Calculated properties

V₂PdNi (space group Cmmm) by DFT-r2SCAN => cell volume 101.9 Å³, number of atoms in the cell 8
K₃LiMgTi₄Te₉ (space group P3m1) by DFT-r2SCAN => cell volume 531.7 Å³, number of formula units Z 1
MgSc₂Fe (space group P4/mmm) by TM => cell volume 75.72 Å³, number of atoms in the cell 4
CuAlO2 (space group P4mm) by MACE-MPA-0 (machine-learned potential) => cell volume (4 atoms) 46.30 Å³, volume per atom 11.58 Å³